Computed values

r²SCAN+rVV10 run on CaSb2O4 (401) surface [C2/m], outermost layer Sb (out of CaSb), subsurface O (out of SbO2), O, SbO (out of SbO2), Ca (out of CaSb) and O, from the bulk band edges finished: CBM depth below vacuum = 2.04 eV
r²SCAN+D4 run on cubic copper(I) telluride finished: E_f = 0.11 eV/atom [measured: Cu2Te (phase not stated): formation enthalpy = -10 kcal/mol (298 K)]
r2SCAN run on Tl2MoSe4 [C2] finished: mass per unit volume = 6.80 g/cm3, energy above the convex hull of competing phases = 32 meV per atom, cohesive energy per atom = 3.35 eV/atom
r2SCAN run on weberite-type La3TaO7 [Cmcm] finished: shear elastic modulus = 72.3 GPa, Young's modulus = 183 GPa, Poisson's ratio (μ) = 0.27, mass per unit volume = 7.14 g/cm3, bulk modulus of elasticity = 125 GPa, A^U = 0.32